Ga2Ni3Zr (No. 194) by r²SCAN → convex hull distance ΔE_hull 1 meV/atom, E_coh 4.76 eV atom⁻¹, DOS at the Fermi level 0.52 per eV per atom, bare electronic specific heat coefficient γ 7.38 mJ/(mol K²), crystal density 8.30 g cm⁻³
MnPt2Zr (No. 119) by r²SCAN → convex hull distance ΔE_hull 70 meV/atom, E_coh 5.98 eV atom⁻¹, DOS at the Fermi level 0.36 per eV per atom, bare electronic specific heat coefficient γ 3.36 mJ/(mol K²), crystal density 13.61 g cm⁻³, SOC-corrected formation energy -0.895 eV atom⁻¹
BNbRu (No. 51) by r²SCAN → convex hull distance ΔE_hull 9 meV/atom, E_coh 6.93 eV atom⁻¹, DOS at the Fermi level 0.52 per eV per atom, bare electronic specific heat coefficient γ 3.69 mJ/(mol K²), crystal density 9.32 g cm⁻³
amorphous Zr43Ta37Hf13Si7 oxide by r2SCAN+rVV10 (remark: a learned potential made the glass) → phonon entropy Sph (T = 300 K) 2.33 k_B per atom, vibrational zero-point energy 71.8 meV/atom
Ba2Mg3 (Fdd2) by r²SCAN → convex hull distance ΔE_hull 62 meV/atom, E_coh 1.87 eV atom⁻¹, DOS at the Fermi level 0.91 per eV per atom, bare electronic specific heat coefficient γ 10.75 mJ/(mol K²), crystal density 2.92 g cm⁻³
Tl2SiF6 (thallium fluorosilicate) (No. 225) by r²SCAN → vib. entropy (50 K) 68.4 J/(mol K), vib. entropy (100 K) 132.3 J/(mol K), vib. entropy (200 K) 221.4 J/(mol K), vib. entropy (298 K) 288.0 J/(mol K), vib. entropy (600 K) 427.5 J/(mol K), vib. entropy (1000 K) 537.3 J/(mol K)
amorphous C40Si38N22 at 2.234 g/cm³ by r2SCAN+rVV10 (remark: a learned potential made the glass) → phonon entropy Sph (T = 300 K) 1.34 k_B per atom, vibrational zero-point energy 108 meV/atom
AuBa4Mg3 (No. 123) by r²SCAN → convex hull distance ΔE_hull 55 meV/atom, E_coh 2.30 eV atom⁻¹, DOS at the Fermi level 0.95 per eV per atom, bare electronic specific heat coefficient γ 18.00 mJ/(mol K²), crystal density 4.37 g cm⁻³, SOC-corrected formation energy -0.213 eV atom⁻¹
Hf3MgN6Zr2 (No. 12) by r²SCAN → convex hull distance ΔE_hull 28 meV/atom, E_coh 6.92 eV atom⁻¹, DOS at the Fermi level 0.18 per eV per atom, bare electronic specific heat coefficient γ 5.2 mJ/(mol K²), crystal density 9.85 g cm⁻³, SOC-corrected formation energy -1.843 eV atom⁻¹
AgAuPdSn2 (No. 156), fixed PdAuCuSn2 cell by PBEsol+DMFT → electronic heat capacity coefficient 3.295 mJ/(mol K²)
(1 1 0) Ni3Sr2 surface (No. 64), t_film = 4.5 Å by PBEsol+DMFT → electronic heat capacity coefficient 40.170 mJ/(mol K²)
La4OSn2 (No. 139) by r²SCAN → convex hull distance ΔE_hull 34 meV/atom, E_coh 5.07 eV atom⁻¹, DOS at the Fermi level 0.47 per eV per atom, bare electronic specific heat coefficient γ 7.70 mJ/(mol K²), crystal density 6.39 g cm⁻³, SOC-corrected formation energy -1.490 eV atom⁻¹
F6FeGa (No. 148) by r2SCAN+U → vib. entropy (50 K) 8.8 J/(mol K), vib. entropy (100 K) 40.8 J/(mol K), vib. entropy (200 K) 112.8 J/(mol K), vib. entropy (298 K) 172.8 J/(mol K), vib. entropy (600 K) 297.6 J/(mol K), vib. entropy (1000 K) 396.0 J/(mol K)
TiNbVN3 (Cm) by PBEsol+DMFT → electronic heat capacity coefficient 12.360 mJ/(mol K²)
Ag2SnTe3 (No. 44) by r2SCAN+rVV10 → convex hull distance ΔE_hull 41 meV/atom, E_coh 3.00 eV atom⁻¹, DOS at the Fermi level 0.09 per eV per atom, bare electronic specific heat coefficient γ 1.26 mJ/(mol K²), crystal density 6.03 g cm⁻³, SOC-corrected formation energy -0.114 eV atom⁻¹
Au3Ba8Cu (No. 166) by r2SCAN+rVV10 → convex hull distance ΔE_hull 38 meV/atom, E_coh 3.14 eV atom⁻¹, DOS at the Fermi level 0.82 per eV per atom, bare electronic specific heat coefficient γ 23.2 mJ/(mol K²), crystal density 5.10 g cm⁻³, SOC-corrected formation energy -0.358 eV atom⁻¹
C2CuNb4S (No. 187) by r²SCAN → convex hull distance ΔE_hull 94 meV/atom, E_coh 6.58 eV atom⁻¹, DOS at the Fermi level 0.27 per eV per atom, bare electronic specific heat coefficient γ 5.04 mJ/(mol K²), crystal density 7.40 g cm⁻³
AuSnZnZr (No. 47) by r²SCAN → convex hull distance ΔE_hull 23 meV/atom, E_coh 3.88 eV atom⁻¹, DOS at the Fermi level 0.32 per eV per atom, bare electronic specific heat coefficient γ 3.04 mJ/(mol K²), crystal density 10.35 g cm⁻³, SOC-corrected formation energy -0.428 eV atom⁻¹
pyrochlore Lu2V2O7 (Fd-3m), element: Lu by harmonic phonons (r2SCAN+U, with PBEsol+U's Born charges) → r2SCAN+U top-to-bottom frequency ratio of the first phonon gap (1 if gapless) 1.09, zero-point energy (r2SCAN+U) 61.8 meV/atom, S_vib (298 K, r2SCAN+U) 245 J/(mol K), harmonic lattice specific heat at T = 298 K at the r²SCAN+U level 216 J/(mol K), r2SCAN+U lutetium phonon band center 106 1/cm, r2SCAN+U mean force constant of Lu 192 N/m
AlRu3Y3 (No. 63) by r²SCAN → convex hull distance ΔE_hull 3 meV/atom, E_coh 5.43 eV atom⁻¹, DOS at the Fermi level 0.65 per eV per atom, bare electronic specific heat coefficient γ 10.71 mJ/(mol K²), crystal density 6.85 g cm⁻³
CNSiTi4 (No. 36) by PBEsol+DMFT → electronic heat capacity coefficient 7.553 mJ/(mol K²)
BeIn2S4 (I-42m) by r²SCAN → vib. entropy (50 K) 23.1 J/(mol K), vib. entropy (100 K) 65.1 J/(mol K), vib. entropy (200 K) 138.6 J/(mol K), vib. entropy (298 K) 195.3 J/(mol K), vib. entropy (600 K) 307.3 J/(mol K), vib. entropy (1000 K) 394.8 J/(mol K)
Ir3Y3Zn (No. 63) by r²SCAN → convex hull distance ΔE_hull 12 meV/atom, E_coh 5.87 eV atom⁻¹, DOS at the Fermi level 0.54 per eV per atom, bare electronic specific heat coefficient γ 8.82 mJ/(mol K²), crystal density 10.5 g cm⁻³, SOC-corrected formation energy -0.823 eV atom⁻¹
Ca3NPd (No. 221) by r²SCAN → convex hull distance ΔE_hull 58 meV/atom, E_coh 3.78 eV atom⁻¹, DOS at the Fermi level 0.47 per eV per atom, bare electronic specific heat coefficient γ 5.55 mJ/(mol K²), crystal density 3.67 g cm⁻³
BaSiO3 (barium metasilicate) (No. 166) by r²SCAN → vib. entropy (50 K) 5.5 J/(mol K), vib. entropy (100 K) 21.0 J/(mol K), vib. entropy (200 K) 56.5 J/(mol K), vib. entropy (298 K) 88.5 J/(mol K), vib. entropy (600 K) 161.0 J/(mol K), vib. entropy (1000 K) 221.0 J/(mol K) [experiment: BaSiO3 (P212121): standard entropy = 109.6 J/(mol K) (298 K)]
N3Y2Zr (No. 139) by r2SCAN, quasi-harmonic to first order, at constant pressure, with the electrons' part, if any → r2SCAN-calculated heat capacity Cp at 300 K 125.4 J/(mol K)
Ba2AuGa (P21/m) by r²SCAN → convex hull distance ΔE_hull 43 meV/atom, E_coh 3.18 eV atom⁻¹, DOS at the Fermi level 0.46 per eV per atom, bare electronic specific heat coefficient γ 4.36 mJ/(mol K²), crystal density 6.54 g cm⁻³, SOC-corrected formation energy -0.603 eV atom⁻¹
AlBa2Ge2Li (No. 72) by r²SCAN → convex hull distance ΔE_hull 0.0 meV/atom, E_coh 3.46 eV atom⁻¹, DOS at the Fermi level 0.07 per eV per atom, bare electronic specific heat coefficient γ 1.02 mJ/(mol K²), crystal density 4.64 g cm⁻³
Ba2CaWO6 (barium calcium tungsten oxide) (No. 87) by PET-OMAD-S (machine-learned potential) → 298.15 K entropy 260.2 J/(mol K)
BeCu3S4 (No. 215) by PBEsol+DMFT → electronic heat capacity coefficient 9.040 mJ/(mol K²)
Ca3Cu2Si4 (No. 12) by r²SCAN → convex hull distance ΔE_hull 5 meV/atom, E_coh 4.15 eV atom⁻¹, DOS at the Fermi level 0.36 per eV per atom, bare electronic specific heat coefficient γ 7.56 mJ/(mol K²), crystal density 3.29 g cm⁻³
Ru2Sc7Se2 (No. 44) by r²SCAN → convex hull distance ΔE_hull 14 meV/atom, E_coh 5.10 eV atom⁻¹, DOS at the Fermi level 0.72 per eV per atom, bare electronic specific heat coefficient γ 18.7 mJ/(mol K²), crystal density 5.05 g cm⁻³